formula; space group; method; result
RbAgI3; Cmc2_1, #36; r²SCAN+rVV10; "nearest-neighbour bond length d(Ag–I) 2.74 angstrom; nearest-neighbour bond length d(Rb–I) 3.63 angstrom"
BaRuIn3; Pm-3m; DFT-r2SCAN; "nearest-neighbour bond length d(Ru–In) 2.59 angstrom; nearest-neighbour bond length d(Ba–In) 3.67 angstrom"
NaFeBr4; Pnma, #62; r²SCAN+U+rVV10; "nearest-neighbour bond length d(Fe–Br) 2.33 angstrom; nearest-neighbour bond length d(Na–Br) 2.94 angstrom"
Cs2Hg2I4Br2·H2O; Pc, #7; r²SCAN+rVV10; "nearest-neighbour bond length d(O–H) 0.97 angstrom; nearest-neighbour bond length d(H–Br) 2.58 angstrom; nearest-neighbour bond length d(Hg–I) 2.66 angstrom; nearest-neighbour bond length d(Hg–Br) 2.77 angstrom; nearest-neighbour bond length d(Cs–O) 3.20 angstrom"
Hf5NbC5; C2/m, #12; DFT-r2SCAN; "nearest-neighbour bond length d(Hf–C) 2.21 angstrom; nearest-neighbour bond length d(Nb–C) 2.29 angstrom"
CaScNi2Ge2; P-3m1, #164; DFT-r2SCAN; "nearest-neighbour bond length d(Ni–Ge) 2.42 angstrom; nearest-neighbour bond length d(Sc–Ni) 2.71 angstrom; nearest-neighbour bond length d(Ca–Ge) 3.15 angstrom"
Sr4Au5Zn2; P2/m, #10; DFT-r2SCAN; "distance between nearest zinc atoms 2.45 angstrom; nearest-neighbour bond length d(Au–Zn) 2.54 angstrom; distance between nearest gold atoms 2.76 angstrom; nearest-neighbour bond length d(Sr–Au) 3.18 angstrom"
Hf2Fe2Al; Immm, #71; DFT-r2SCAN; "distance between nearest iron atoms 2.24 angstrom; nearest-neighbour bond length d(Fe–Al) 2.49 angstrom; nearest-neighbour bond length d(Hf–Fe) 2.75 angstrom"
MoOCl2; Cm, #8; r²SCAN+U+rVV10; "nearest-neighbour bond length d(Mo–O) 1.89 angstrom; nearest-neighbour bond length d(Mo–Cl) 2.46 angstrom"
RhPdSn6; C2/m; DFT-r2SCAN; "nearest-neighbour bond length d(Rh–Sn) 2.67 angstrom; nearest-neighbour bond length d(Pd–Sn) 2.70 angstrom"
Tl4CdPu3O12; Im-3m, #229; DFT-r2SCAN; "nearest-neighbour bond length d(Pu–O) 1.93 angstrom; nearest-neighbour bond length d(Cd–O) 2.36 angstrom; nearest-neighbour bond length d(Tl–O) 3.03 angstrom"
Sc3Bi2; P4/m; r²SCAN+rVV10; nearest-neighbour bond length d(Sc–Bi) 2.92 angstrom